Simulation summary

InSiS3 [P-31m, #162] was studied in HSE06 hybrid DFT, where its calculated VBM–CBM gap equals 2.11 eV.
Within r2SCAN meta-GGA, La2Pt2Zn [P4/mbm] is found to have a calculated VBM–CBM gap of 0.00 eV.
Within DFT-LDA, SnHf2SiO8 [C2/m] is found to have a calculated VBM–CBM gap of 2.06 eV.
magnesium beryllium zinc sulfide (MgBeZn4S6) [P3m1, #156] (at the lattice parameters of MgBeZn4Se6) was studied in r2SCAN meta-GGA, where its calculated VBM–CBM gap equals 2.36 eV.
Te2Se [R3m, #160] (+1.2% biaxial strain parallel to (0001)) was studied in rMGGAC, where its calculated VBM–CBM gap equals 0.86 eV.
Within HSE06 hybrid DFT, Fe5Nb(PO4)6 [P1, #1] is found to have a calculated VBM–CBM gap of 2.24 eV.
Within r2SCAN+U, K2LiTi5O12 [P1] is found to have a calculated VBM–CBM gap of 0.91 eV.
CoRh3Al4 intermetallic [P4/mmm, #123] was studied in r2SCAN meta-GGA, where its calculated VBM–CBM gap equals 0.00 eV.
potassium yttrium plutonium oxide (K3YPu2O9) [P-3m1, #164] was studied in HSE06 hybrid DFT, where its calculated VBM–CBM gap equals 2.37 eV.
Within HSE06 hybrid DFT, calcium zinc silicide (CaZnSi) [P63/mmc, #194] (-2.25% biaxial strain parallel to (0001)) is found to have a calculated VBM–CBM gap of 0.00 eV.
SbI3 [P-31m, #162] was studied in HSEsol, where its calculated VBM–CBM gap equals 2.29 eV. When SbI3 (R-3) is measured, the band gap is 2.3 eV.
Within r2SCAN meta-GGA, YPd4Sn [C2/m] is found to have a calculated VBM–CBM gap of 0.00 eV.
rubidium cadmium indium chloride (RbCdInCl6) [P312, #149] was studied in HSE06 hybrid DFT, where its calculated VBM–CBM gap equals 5.06 eV.
manganese gallium aluminum sulfide (MnGa2AlS6) [C2/c, #15] was studied in r2SCAN meta-GGA, where its calculated VBM–CBM gap equals 0.34 eV.
Within r2SCAN meta-GGA, MgGa2TeS6 [C2/c, #15] is found to have a calculated VBM–CBM gap of 1.73 eV.
rutile SnO2 [P42/mnm] (+2% biaxial strain in the (100) plane) was studied in HSE06 hybrid DFT, where its calculated VBM–CBM gap equals 2.68 eV. In the lab, unstrained SnO2 (tetragonal, P42/mnm) shows a band gap of 3.6 eV.
Within HSE06 hybrid DFT, rubidium lithium rhodium hydride (Rb2LiRhH6) [P-3m1, #164] is found to have a calculated VBM–CBM gap of 4.68 eV.
Within HSE06 hybrid DFT, CuAl24B7N32 [P1, #1] is found to have a calculated VBM–CBM gap of 0.73 eV.
Sr3CaHg4O8 [Pm] was studied in HSE06 hybrid DFT, where its calculated VBM–CBM gap equals 1.52 eV.
Within r2SCAN meta-GGA, potassium iridium oxide (K3Ir2O6) [R-3, #148] is found to have a calculated VBM–CBM gap of 0.15 eV.
Within r2SCAN meta-GGA, manganese iron indium nitride (Mn2FeInN) [P4/mmm, #123] is found to have a calculated VBM–CBM gap of 0.00 eV.
Within DFT (PBEsol), B2 TiRu [Pm-3m] (-1.5% uniaxial strain along [111]) is found to have a calculated VBM–CBM gap of 0.00 eV. Experiment gives unstrained TiRu (B2, Pm-3m) a band gap of 0 eV (a metal, no gap).
Within r2SCAN+U, SrFeSi2O6 [C2/c] is found to have a calculated VBM–CBM gap of 3.23 eV.
Fr2MoOCl5 [I4mm, #107] was studied in HSEsol, where its calculated VBM–CBM gap equals 2.59 eV.